## GaZn3Au4Sr2 [P-4m2]
r2SCAN results
R at λ = 450 nm: 70 %
R at λ = 550 nm: 71 %
R at λ = 633 nm: 70 %
R at λ = 650 nm: 70 %

## PtPd3Ca2Si4 [P-4m2]
r2SCAN results
R at λ = 450 nm: 47 %
R at λ = 550 nm: 65 %
R at λ = 633 nm: 70 %
R at λ = 650 nm: 71 %

## Mn4Nb3Hf [P4/mmm]
r2SCAN results
R at λ = 450 nm: 63 %
R at λ = 550 nm: 62 %
R at λ = 633 nm: 60 %
R at λ = 650 nm: 60 %

## RuFeHfSc [F-43m]
r2SCAN results
R at λ = 450 nm: 48 %
R at λ = 550 nm: 47 %
R at λ = 633 nm: 51 %
R at λ = 650 nm: 50 %

## Zn2Au5Ag [Immm]
r2SCAN results
R at λ = 450 nm: 59 %
R at λ = 550 nm: 74 %
R at λ = 633 nm: 78 %
R at λ = 650 nm: 77 %

## Ga2RuSc5 [Pbam]
r2SCAN results
R at λ = 450 nm: 46 %
R at λ = 550 nm: 49 %
R at λ = 633 nm: 55 %
R at λ = 650 nm: 55 %

## La8Rh3IrAu4 [R-3m]
r2SCAN results
R at λ = 450 nm: 44 %
R at λ = 550 nm: 51 %
R at λ = 633 nm: 63 %
R at λ = 650 nm: 63 %

## ordered MgHf0.5Zr1.5N3 [C2/m]
r2SCAN results
R at λ = 450 nm: 18 %
R at λ = 550 nm: 8 %
R at λ = 633 nm: 16 %
R at λ = 650 nm: 22 %

## AlAg3Mg4 [P4/mmm]
r2SCAN results
R at λ = 450 nm: 81 %
R at λ = 550 nm: 85 %
R at λ = 633 nm: 83 %
R at λ = 650 nm: 82 %

## ordered Zr0.5Ti0.5As0.5P0.5 [P-6m2]
r2SCAN results
R at λ = 450 nm: 45 %
R at λ = 550 nm: 48 %
R at λ = 633 nm: 51 %
R at λ = 650 nm: 50 %

## Ag4PtPd5 [P4/mmm]
r2SCAN results
R at λ = 450 nm: 53 %
R at λ = 550 nm: 60 %
R at λ = 633 nm: 64 %
R at λ = 650 nm: 65 %

## PdLa4PTe2 [P2/m]
r2SCAN+rVV10 results
R at λ = 450 nm: 30 %
R at λ = 550 nm: 34 %
R at λ = 633 nm: 26 %
R at λ = 650 nm: 25 %

## InAgY [Pnma]
r2SCAN results
R at λ = 450 nm: 39 %
R at λ = 550 nm: 44 %
R at λ = 633 nm: 50 %
R at λ = 650 nm: 52 %

## Ga12AgSc3 [P4/mmm]
r2SCAN results
R at λ = 450 nm: 73 %
R at λ = 550 nm: 74 %
R at λ = 633 nm: 73 %
R at λ = 650 nm: 73 %

## Rh6Mg5Te [Cmmm]
r2SCAN results
R at λ = 450 nm: 53 %
R at λ = 550 nm: 55 %
R at λ = 633 nm: 56 %
R at λ = 650 nm: 56 %

## Rh5InS8 [F-43m]
r2SCAN results
R at λ = 450 nm: 41 %
R at λ = 550 nm: 39 %
R at λ = 633 nm: 46 %
R at λ = 650 nm: 46 %

## InMg14Sc [P4/mmm]
r2SCAN results
R at λ = 450 nm: 84 %
R at λ = 550 nm: 83 %
R at λ = 633 nm: 86 %
R at λ = 650 nm: 86 %

## CaIn3Bi4 [C2/m]
r2SCAN+rVV10 results
R at λ = 450 nm: 73 %
R at λ = 550 nm: 72 %
R at λ = 633 nm: 71 %
R at λ = 650 nm: 72 %

## GaCu2La [P63/mmc]
r2SCAN results
R at λ = 450 nm: 45 %
R at λ = 550 nm: 59 %
R at λ = 633 nm: 59 %
R at λ = 650 nm: 59 %

## Pt6RhW2 [C2/m]
r2SCAN results
R at λ = 450 nm: 64 %
R at λ = 550 nm: 65 %
R at λ = 633 nm: 66 %
R at λ = 650 nm: 66 %

## GaAg7 [Fm-3m]
r2SCAN results
R at λ = 450 nm: 81 %
R at λ = 550 nm: 83 %
R at λ = 633 nm: 85 %
R at λ = 650 nm: 85 %

## TiPtBi [R-3m]
r2SCAN+rVV10 results
R at λ = 450 nm: 52 %
R at λ = 550 nm: 52 %
R at λ = 633 nm: 52 %
R at λ = 650 nm: 52 %

## MoW14V [Cmmm]
r2SCAN results
R at λ = 450 nm: 52 %
R at λ = 550 nm: 55 %
R at λ = 633 nm: 57 %
R at λ = 650 nm: 57 %

## AgSrSb [P-62m]
r2SCAN+rVV10 results
R at λ = 450 nm: 49 %
R at λ = 550 nm: 48 %
R at λ = 633 nm: 41 %
R at λ = 650 nm: 41 %